First-principles data

HSEsol predicts that La$_3$TiO$_6$ (space group P$\bar{6}$2m, no. 189) (remark: another spin order may be lower) has a total magnetic moment of 0.87 μB per formula unit. DFT-PBE predicts that HfTi2N3Br3 (space group P21/m) has a magnetic moment of 0.00 μB per formula unit.